{"formula": "PtSnS", "sg": "Pca21", "case": "(120) surface, ending in Pt over Sn2S2", "xc": "r2SCAN", "half the trace of the surface stress tensor (tensile positive) [N/m]": -0.2}
{"formula": "GST427 (0001)", "sg": "R3̄m", "case": "Te-terminated, with Sb beneath", "xc": "r2SCAN+rVV10", "half the trace of the surface stress tensor (tensile positive) [N/m]": 0.2}
{"formula": "ZnRh₄Fe₃ (101̄1)", "sg": "R3̄m", "case": "terminated by a half-occupied layer of Zn, with Rh beneath", "xc": "r2SCAN", "half the trace of the surface stress tensor (tensile positive) [N/m]": 2.4}
{"formula": "NbTiBa₂O₆ (100)", "sg": "Fm3̄m", "case": "terminated by a half-occupied layer of Ba₂O₂, with TiNbO₄ beneath", "xc": "r2SCAN", "half the trace of the surface stress tensor (tensile positive) [N/m]": 2.4}
{"formula": "Ag₂GdSi₂ (101)", "sg": "I4/mmm", "case": "terminated by a half-occupied layer of Gd, with Ag beneath", "xc": "r2SCAN", "half the trace of the surface stress tensor (tensile positive) [N/m]": 0.3}
{"formula": "PtHo₇I₁₂ (112̄0)", "sg": "R3̄", "case": "I-terminated, with I beneath", "xc": "r2SCAN+rVV10", "remark": "4f levels left out", "half the trace of the surface stress tensor (tensile positive) [N/m]": 0.0}
{"formula": "CoHf₄P (101)", "sg": "P4/mcc", "case": "terminated by 2 Hf, with CoP beneath", "xc": "r2SCAN", "half the trace of the surface stress tensor (tensile positive) [N/m]": 2.4}
{"formula": "C40 tantalum digermanide (101̄0)", "sg": "P6₄22", "case": "terminated by a half-occupied layer of Ta, with 2 Ge beneath", "xc": "r2SCAN", "half the trace of the surface stress tensor (tensile positive) [N/m]": 1.2}
{"formula": "dipotassium pentafluoroaluminate (100)", "sg": "P4/mmm", "case": "terminated by a half-occupied layer of K, with 2 F beneath", "xc": "r2SCAN", "half the trace of the surface stress tensor (tensile positive) [N/m]": -0.1}
{"formula": "La3Pt4", "sg": "R-3", "case": "(10-11) surface, ending in half a plane of Pt over Pt and La", "xc": "r2SCAN", "half the trace of the surface stress tensor (tensile positive) [N/m]": 1.3}
{"formula": "Mn₃As (010)", "sg": "Cmcm", "case": "Mn-terminated, with As beneath", "xc": "r2SCAN", "half the trace of the surface stress tensor (tensile positive) [N/m]": 0.9}
{"formula": "fluorite-type copper dialuminide (100)", "case": "terminated by a half-occupied layer of Cu, with 2 Al beneath", "xc": "r2SCAN", "half the trace of the surface stress tensor (tensile positive) [N/m]": 0.3}